First-principles data

Ba3IrC4 [C2/m]
functional: r2SCAN meta-GGA
modulus of elasticity in shear: 16.9 GPa
modulus of elasticity in tension: 45.5 GPa
Poisson's ratio (μ): 0.34
crystal density: 6.17 g/cc
bulk modulus: 46.4 GPa
elastic anisotropy index Aᵁ: 6.0

CrTi(PO4)2 [P1]
functional: r²SCAN+U
modulus of elasticity in shear: 56.2 GPa
modulus of elasticity in tension: 148 GPa
Poisson's ratio (μ): 0.32
crystal density: 3.27 g/cc
bulk modulus: 134 GPa
elastic anisotropy index Aᵁ: 0.29